Task: estimate the r²SCAN result for Sr6GeO8 in Fm-3m.
Answer: static permittivity 14.2

Task: estimate the r2SCAN and HSE06 result for CuWO4 in P-1.
Answer: static permittivity 8.3

Task: estimate the PBEsol result for CaO in Cmcm.
Answer: static permittivity 12.0
In experiments on CaO (Fm-3m), the static permittivity is 11.8 (283 K, at 2 MHz).

Q: What does r²SCAN give for AcHgO6I in P312 (+3% biaxial strain in the (0001) plane)?
A: The static permittivity is 20.1.

Q: What does PBEsol give for SrCa2F6 in P-31m?
A: The static permittivity is 7.7.

Q: What does r²SCAN give for Sr2CdPbS4 in P2/m?
A: The static permittivity is 27.8.

Task: estimate the r2SCANh result for Zn2SiO4 phase II.
Answer: static permittivity 8.6
In experiments on Zn2SiO4 (willemite, R-3), the static permittivity is 6.6 (ceramic, microwave frequency).

Task: estimate the r²SCAN result for Ba2Mg2B2TeO10 in Cmce.
Answer: static permittivity 10.8

Q: What does r2SCAN+rVV10 and PBEsol+U give for AgFe2GaTe4 in I-42m?
A: The static permittivity is 12.4.

Task: estimate the PBEsol result for Ba2AuO2Cl in R-3m ((11-20) plane strained biaxially by +2%, remaining dimensions unchanged).
Answer: static permittivity 10.1

Task: estimate the HSEsol result for MnWO4 in P2/c.
Answer: static permittivity 15.1
As measured, it has a static permittivity of 14.3 (298 K, eps22 component, 5-500 kHz).

Task: estimate the r²SCAN result for Rb2MgCdF6 in Fm-3m.
Answer: static permittivity 7.0

Q: What does r2SCAN+U and HSE06 give for Ag2NiFeF7 in Imma?
A: The static permittivity is 8.2.

Q: What does r2SCAN+U and HSE06 give for Rb2NiO2 in I4/mmm?
A: The static permittivity is 6.4.

Q: What does r²SCAN give for La2Bi4O9 in C2?
A: The static permittivity is 39.9.

Q: What does r²SCAN give for Na2In2SeTe3 in C2?
A: The static permittivity is 8.5.

Q: What does r2SCAN and r2SCAN+rVV10 give for LiC3O3N3H3Cl in R3m?
A: The static permittivity is 4.3.

Q: What does r²SCAN give for orthorhombic perovskite SrPbO3?
A: The static permittivity is 21.3.

Task: estimate the r2SCAN and r2SCAN+rVV10 result for C6H6AgClO4 in Cmcm.
Answer: static permittivity 5.4

Task: estimate the r²SCAN result for MgCdZn3S5 in R3m (-2% biaxial strain parallel to (0001)).
Answer: static permittivity 8.0

Task: estimate the r2SCAN and r2SCAN+rVV10 result for Cs6OCl4 in R-3c.
Answer: static permittivity 6.7

Task: estimate the r2SCAN and r2SCAN+rVV10 result for Cs2LiScCl6 in R-3m.
Answer: static permittivity 7.7

Task: estimate the r²SCAN result for Sr2H3Br in P-3m1 (on the lattice of Ba2H3Br).
Answer: static permittivity 29.1

Task: estimate the r²SCAN result for Sr2Al6O11 in Pnnm.
Answer: static permittivity 10.7